Calculated properties

trigonal Zr<sub>4</sub>Fe<sub>6</sub>AlSi [P-3m1]
functional: r²SCAN
largest atomic moment: 2.31 μB
magnetisation: 0.00 T
size of the spin polarisation at Fermi level: 0.00 %
lead of parallel spins over the best other order: -5 meV per magnetic atom

trigonal Fe<sub>2</sub>TcO<sub>5</sub> [P-3c1]
functional: r2SCAN+U
largest atomic moment: 3.88 μB
magnetisation: 0.00 T
lead of parallel spins over the best other order: -254 meV per magnetic atom

orthorhombic CrAsS [Pmn2<sub>1</sub>]
functional: r²SCAN
largest atomic moment: 2.81 μB
magnetisation: 0.65 T
lead of parallel spins over the best other order: 7.2 meV per magnetic atom

rhombohedral Mn<sub>3</sub>Nb(PO<sub>4</sub>)<sub>6</sub> [R3]
functional: r²SCAN
remark: the magnetic order is undecided
largest atomic moment: 2.50 μB
magnetisation: 0.06 T
size of the spin polarisation at Fermi level: 90 %
lead of parallel spins over the best other order: -15 meV per magnetic atom

trigonal MnFeSi [P-3m1]
functional: r²SCAN
largest atomic moment: 3.27 μB
magnetisation: 0.00 T
size of the spin polarisation at Fermi level: 0.00 %
lead of parallel spins over the best other order: -58 meV per magnetic atom

CoGe2Se6 [C2/m]
functional: r2SCAN+rVV10
largest atomic moment: 0.30 μB
magnetisation: 0.00 T
lead of parallel spins over the best other order: -9.8 meV per magnetic atom

FeGa7(BAs4O16)(AsO4)5 [C2]
functional: r²SCAN
remark: the magnetic order is undecided
largest atomic moment: 3.72 μB
magnetisation: 0.08 T
lead of parallel spins over the best other order: 0.0 meV per magnetic atom

Mn2GaSbO6 [R3]
functional: r2SCANh
largest atomic moment: 4.20 μB
magnetisation: 0.00 T
lead of parallel spins over the best other order: -28 meV per magnetic atom